Computed values

r2SCAN meta-GGA run on La3ScIn2 (Ibam) finished: volume of the unit cell (24 atoms) = 780.0 Å³, volume per atom = 32.50 Å³
PET-MAD-S 1.6+D3(BJ) (machine-learned potential) run on HfZrS2Se2 (P2/m) finished: volume of the unit cell = 145.0 Å³, number of atoms in the cell = 6
SCAN run on anatase-type tin dioxide finished: volume of the unit cell = 163.1 Å³, number of atoms in the cell = 12
r2SCAN meta-GGA run on Li2NiO2 (P-3m1) finished: volume of the unit cell (Z = 1) = 41.30 Å³
OFR2 run on Sr2PbO4-type cadmium stannate finished: volume of the unit cell (14 atoms) = 178.3 Å³
r2SCAN+rVV10 run on rhombohedral yttrium oxyfluoride (R-3m) finished: volume of the unit cell (hexagonal axes) = 233.8 Å³, number of atoms in the cell = 18
HSE06 hybrid DFT run on Sr2AlNbO6 (Fm-3m) finished: volume of the unit cell (40 atoms) = 469.5 Å³
r2SCAN meta-GGA run on Pb4(BO3)2(SO4) (P21/c) finished: volume of the unit cell = 1002 Å³, number of atoms in the cell = 68, volume per atom = 14.73 Å³
r2SCAN meta-GGA run on NaYMgWO6 (P21) finished: volume of the unit cell (Z = 2) = 228.2 Å³, volume per atom = 11.41 Å³
r2SCAN meta-GGA run on PdP2O6 (Pmna) finished: volume of the unit cell (18 atoms) = 244.6 Å³, volume per atom = 13.59 Å³
PET-MAD-S 1.6 (machine-learned potential) run on KZnSb (P-6m2) finished: volume of the unit cell (Z = 1) = 93.77 Å³
AM05 run on Hf2V3Mn (R-3m) finished: volume of the unit cell (hexagonal axes, Z = 3) = 271.6 Å³, volume per atom = 15.09 Å³